{"compound": "Nb2Co3Ge", "space_group": "P63/mmc, No. 194", "method": "r2SCAN+rVV10", "volume of the unit cell (12 atoms) [Å³]": 162.5}
{"compound": "Nb2Ni6B7", "space_group": "P-3, No. 147", "method": "PBE", "volume of the conventional unit cell (15 atoms) [Å³]": 139.7, "volume per atom [Å³]": 9.310}
{"compound": "Zr5Zn2C3", "space_group": "R-3m, No. 166", "method": "PET-MAD-S 1.6 (machine-learned potential)", "unit cell volume (hexagonal axes, 30 atoms) [Å³]": 483.2, "volume per atom [Å³]": 16.11}
{"compound": "AgZrNO", "space_group": "P4/mmm", "method": "PET-OMAD-S (machine-learned potential)", "conventional cell volume (Z = 1) [Å³]": 47.82}
{"compound": "Mg5I2O12", "space_group": "R-3, No. 148", "method": "r2SCAN", "volume of the conventional unit cell (hexagonal axes) [Å³]": 603.6, "number of atoms in the cell": 57}
{"compound": "BTaO4", "space_group": "I41/amd, No. 141", "method": "r2SCAN", "volume of the conventional unit cell [Å³]": 212.3, "number of atoms in the cell": 24}
{"compound": "AlGaNAs", "space_group": "P3m1, No. 156", "method": "PBE", "cell volume [Å³]": 134.8, "number of formula units Z": 2, "volume per atom [Å³]": 16.85}
{"compound": "Zn2Al3", "space_group": "P-3m1", "method": "PET-OMAD-S (machine-learned potential)", "unit-cell volume (Z = 1) [Å³]": 85.45}
{"compound": "NF3", "space_group": "P63mc", "method": "rev-vdW-DF2", "cell volume [Å³]": 124.1, "number of atoms in the cell": 8}
{"compound": "Ca3SiO", "space_group": "Imma, No. 74", "method": "r2SCAN0", "unit-cell volume (Z = 4) [Å³]": 413.1, "volume per atom [Å³]": 20.65}
{"compound": "Pb2O3", "space_group": "P21/c, No. 14", "method": "HSE06", "conventional cell volume (Z = 4) [Å³]": 312.2}
{"compound": "Ba2CuPdGe6", "space_group": "Amm2", "method": "r2SCAN", "conventional cell volume [Å³]": 429.9, "number of atoms in the cell": 20}